Simulation summary

When Cu vacancy in Cu2HgSiTe2S2 (C2) (in the growth that favours it most) is calculated with r2SCAN with HSE06 band edges, the formation energy (E_F = E_g/2) is 0.19 eV.
We ran r2SCAN with HSE06 band edges on S(Se) in Cu2HgGeSeS3 (Cm, #8) (under the most favorable growth conditions for the defect) and found that its formation energy (E_F = E_g/2) is -0.08 eV.
We ran r2SCAN+rVV10 with HSE06 band edges on Zr(Sn) in Zr3Sn2Se8 (C2/m, #12) (under the most favorable growth conditions for the defect) (remark: further charges may be stable) and found that its formation energy (E_F = E_g/2) is 0.52 eV.
When V(Cd) in MgCd4S5 (I-4, #82) (under the most favorable growth conditions for the defect) is calculated with r2SCAN+rVV10 with HSE06 band edges (remark: further charges may be stable), the formation energy (E_F = E_g/2) is 2.34 eV.
We ran r2SCAN with HSE06 band edges on P on Si's site in BaRh2Si9 (C2/c) (site 4e at 0 0.75 0.25, in the growth that favours it most) (remark: further charges may be stable) and found that its formation energy (E_F = E_g/2) is 0.66 eV.
When H on O's site in monoclinic HfO2 (P21/c) (site 4e at 0.43 0.17 0.66, in the growth that favours it most) is calculated with r2SCAN with HSE06 band edges, the formation energy (E_F = E_g/2) is -0.80 eV.
When O(N) in Y5ScN6 (C2/m, #12) (Wyckoff site 8j, x = 0.24, y = 0.34, z = 0.75, optimal growth conditions for forming the defect) is calculated with r2SCAN with HSE06 band edges (remark: further charges may be stable; Its formation energy is below zero at every Fermi level, so either the crystal takes up this defect in bulk, or a competing phase that would limit it isn't listed), the formation energy (E_F = E_g/2) is -1.30 eV.
When F(Te) in Ga2TeS2 (Cc, #9) (under the most favorable growth conditions for the defect) is calculated with r2SCAN+rVV10 with HSE06 band edges, the formation energy (E_F = E_g/2) is 1.26 eV.
We ran r2SCAN with HSE06 band edges on N(O) in Ba2Bi2O7 (Imma, #74) (position 4e, fractional coordinates 0, 0.25, 0.85, with the crystal's decomposition phases as atomic reservoirs) (remark: further charges may be stable) and found that its formation energy (E_F = E_g/2) is 3.33 eV.
When N(Te) in Hg2ZnTe3 (Cc, #9) (4a site (0.12, 0.43, 0.36), most favorable growth conditions for the defect) is calculated with r2SCAN+rVV10 with HSE06 band edges, the formation energy (E_F = E_g/2) is 3.41 eV.
We ran r2SCAN with HSE06 band edges on Co(Mg) in Mg3Nb2O8 (Cmce, #64) (Wyckoff site 8e at 0.25, 0.13, 0.25, growth conditions giving the lowest defect formation energy) and found that its formation energy (E_F = E_g/2) is 0.33 eV.
When F on Se's site in Bi4(P2Se6)3 (P-1) (site 2i at 0.17 0.78 0.3, in the growth that favours it most) is calculated with r2SCAN+rVV10 with HSE06 band edges (remark: further charges may be stable), the formation energy (E_F = E_g/2) is 0.60 eV.
When O vacancy in Sb2O3 (Pccn) (site 4c at 0.25 0.25 0.02, in the growth that favours it most) is calculated with r2SCAN with HSE06 band edges (remark: further charges may be stable), the formation energy (E_F = E_g/2) is 0.35 eV.
We ran r2SCAN with HSE06 band edges on Al on Si's site in clinoenstatite (MgSiO3) (P21/c) (site 4e at 0.05 0.16 0.82, in the growth that favours it most) and found that its formation energy (E_F = E_g/2) is 0.01 eV.
We ran r2SCAN with HSE06 band edges on H(i) in AgCuS (Pnma, #62) (under the most favorable growth conditions for the defect) and found that its formation energy (E_F = E_g/2) is 1.64 eV.
When V(Ti) in TiSnO4 (Cm, #8) (2a site (0, 0, 0), most favorable growth conditions for the defect) is calculated with r2SCAN with HSE06 band edges, the formation energy (E_F = E_g/2) is 5.13 eV.